Simulation summary

Ce₂In₃Ge₃ (Pmmm, orthorhombic) was studied in DFT (r2SCAN), where its G-modulus equals 35 GPa and its Young's modulus E equals 90 GPa.
Y₂CoPdO₆ (P2₁/c, monoclinic) was studied in r²SCAN+U, where its G-modulus equals 68.1 GPa, its Young's modulus E equals 182 GPa, its Poisson ratio equals 0.34, its mass density equals 6.39 g/cm3, its bulk modulus −V(∂P/∂V) equals 181 GPa and its universal anisotropy index (5G_V/GR + KV/KR − 6) equals 0.26.
Hf₂TaGe₂ (P4/mbm, tetragonal) was studied in DFT (r2SCAN), where its G-modulus equals 104 GPa and its Young's modulus E equals 258 GPa.
Within DFT (r2SCAN), TaNbCu₂Al₂ (Amm2, orthorhombic) is found to have a G-modulus of 107 GPa, a Young's modulus E of 267 GPa, a Poisson ratio of 0.25, a mass density of 8.72 g/cm3, a bulk modulus −V(∂P/∂V) of 177 GPa and a universal anisotropy index (5G_V/GR + KV/KR − 6) of 0.01.
Within DFT (r2SCAN), Zr₃IrCu₂ (Cmmm, orthorhombic) is found to have a G-modulus of 39.7 GPa, a Young's modulus E of 109 GPa, a Poisson ratio of 0.37, a mass density of 9.38 g/cm3, a bulk modulus −V(∂P/∂V) of 141 GPa and a universal anisotropy index (5G_V/GR + KV/KR − 6) of 0.70.
Zr₄AlC₂Sb (P6̄m2, hexagonal) was studied in DFT (r2SCAN), where its G-modulus equals 81.6 GPa, its Young's modulus E equals 204 GPa, its Poisson ratio equals 0.25, its mass density equals 6.31 g/cm3, its bulk modulus −V(∂P/∂V) equals 134 GPa and its universal anisotropy index (5G_V/GR + KV/KR − 6) equals 0.11.
Within DFT (r2SCAN), Y₆PdSe₂S₃ (C2/m, monoclinic) is found to have a G-modulus of 44.6 GPa, a Young's modulus E of 114 GPa, a Poisson ratio of 0.27, a mass density of 5.46 g/cm3, a bulk modulus −V(∂P/∂V) of 84.1 GPa and a universal anisotropy index (5G_V/GR + KV/KR − 6) of 1.1.
Within DFT (r2SCAN), Zr₃Os₃Si₂B (P6̄2m, hexagonal) is found to have a G-modulus of 132 GPa and a Young's modulus E of 333 GPa.
Cu₆ThO₈ (Fm3̄m, cubic) was studied in r²SCAN+U, where its G-modulus equals 41 GPa and its Young's modulus E equals 113 GPa.
Within DFT (r2SCAN), K₂B₂S₇ (C2/c, monoclinic) is found to have a G-modulus of 10.6 GPa, a Young's modulus E of 27.1 GPa, a Poisson ratio of 0.28, a mass density of 2.13 g/cm3, a bulk modulus −V(∂P/∂V) of 17.6 GPa and a universal anisotropy index (5G_V/GR + KV/KR − 6) of 2.5.
NASICON-type NaSn₂(PO₄)₃ (R3̄, rhombohedral) was studied in DFT (r2SCAN), where its G-modulus equals 47.0 GPa, its Young's modulus E equals 112 GPa, its Poisson ratio equals 0.20, its mass density equals 3.80 g/cm3, its bulk modulus −V(∂P/∂V) equals 56.9 GPa and its universal anisotropy index (5G_V/GR + KV/KR − 6) equals 1.3.
Within DFT (r2SCAN), Rb₂NaErF₆ (Fm3̄m, cubic) is found to have a G-modulus of 24.0 GPa, a Young's modulus E of 60.5 GPa, a Poisson ratio of 0.26, a mass density of 4.66 g/cm3, a bulk modulus −V(∂P/∂V) of 42.2 GPa and a universal anisotropy index (5G_V/GR + KV/KR − 6) of 0.26.
Within DFT (r2SCAN), Ho₂Al₃Ge₄ (Cmce, orthorhombic) is found to have a G-modulus of 41.7 GPa, a Young's modulus E of 107 GPa, a Poisson ratio of 0.29, a mass density of 6.82 g/cm3, a bulk modulus −V(∂P/∂V) of 81.7 GPa and a universal anisotropy index (5G_V/GR + KV/KR − 6) of 0.73.
PbO₂ (Pnma, orthorhombic) was studied in DFT (r2SCAN), where its G-modulus equals 41.1 GPa, its Young's modulus E equals 110 GPa, its Poisson ratio equals 0.34, its mass density equals 9.93 g/cm3, its bulk modulus −V(∂P/∂V) equals 111 GPa and its universal anisotropy index (5G_V/GR + KV/KR − 6) equals 1.8. Experiment gives it a bulk modulus of 225 GPa (PbCl2 type). Experiment gives PbO2 (tetragonal, P42/mnm) a density of 9.37 g/cm³.
Within DFT (r2SCAN), TiSn₃Ge₄O₁₂ (P1̄, triclinic) is found to have a G-modulus of 25 GPa and a Young's modulus E of 61 GPa.
Hg(CN)₂ (I4̄2d, tetragonal) was studied in r²SCAN+rVV10, where its G-modulus equals 5 GPa and its Young's modulus E equals 13 GPa.
Within DFT (r2SCAN), GdSi (Pnma) is found to have a G-modulus of 65.0 GPa, a Young's modulus E of 157 GPa, a Poisson ratio of 0.21, a mass density of 6.89 g/cm3, a bulk modulus −V(∂P/∂V) of 88.7 GPa and a universal anisotropy index (5G_V/GR + KV/KR − 6) of 0.21. When GdSi (Pnma) is measured, the density is 6.976 g/cm³ (X-ray).
Within DFT (r2SCAN), MgTaPd₂ (P4/mmm, tetragonal) is found to have a G-modulus of 67.5 GPa, a Young's modulus E of 176 GPa, a Poisson ratio of 0.30, a mass density of 11 g/cm3, a bulk modulus −V(∂P/∂V) of 147 GPa and a universal anisotropy index (5G_V/GR + KV/KR − 6) of 0.83.
Sc₂AgAl₃ (P6̄m2, hexagonal) was studied in DFT (r2SCAN), where its G-modulus equals 60.6 GPa, its Young's modulus E equals 148 GPa, its Poisson ratio equals 0.22, its mass density equals 4.18 g/cm3, its bulk modulus −V(∂P/∂V) equals 87.2 GPa and its universal anisotropy index (5G_V/GR + KV/KR − 6) equals 0.24.
CaCr₂(P₂O₇)₂ (P1, triclinic) was studied in r²SCAN+U, where its G-modulus equals 57.9 GPa, its Young's modulus E equals 143 GPa, its Poisson ratio equals 0.24, its mass density equals 3.32 g/cm3, its bulk modulus −V(∂P/∂V) equals 85.7 GPa and its universal anisotropy index (5G_V/GR + KV/KR − 6) equals 1.1.
Within r²SCAN+rVV10, GeAs₄Se₇ (P3̄m1, trigonal) is found to have a G-modulus of 27.6 GPa, a Young's modulus E of 67.9 GPa, a Poisson ratio of 0.23, a mass density of 5.60 g/cm3, a bulk modulus −V(∂P/∂V) of 36.8 GPa and a universal anisotropy index (5G_V/GR + KV/KR − 6) of 1.6.
Within DFT (r2SCAN), Sc3Ru3Ge2Si (P-62m) is found to have a G-modulus of 99.2 GPa, a Young's modulus E of 247 GPa, a Poisson ratio of 0.25, a mass density of 7.17 g/cm3, a bulk modulus −V(∂P/∂V) of 161 GPa and a universal anisotropy index (5G_V/GR + KV/KR − 6) of 0.22.
Y₃NiAlO₇ (P6₃, hexagonal) was studied in r²SCAN+U, where its G-modulus equals 80 GPa and its Young's modulus E equals 194 GPa.
Within DFT (r2SCAN), Fe₄Pt₅Ga (P4/mmm, tetragonal) is found to have a G-modulus of 82.3 GPa, a Young's modulus E of 219 GPa, a Poisson ratio of 0.33, a mass density of 15 g/cm3, a bulk modulus −V(∂P/∂V) of 215 GPa and a universal anisotropy index (5G_V/GR + KV/KR − 6) of 0.64.